[r2SCAN+rVV10] Cl₂Cs₂F₂Zn [Pnma]: conventional cell volume (28 atoms) = 756.6 Å³, volume per atom = 27.02 Å³
[r2SCAN+U] Ga₂Ge₃La₁₀Mg₅O₂₉ [P1]: conventional cell volume = 594.4 Å³, number of formula units Z = 1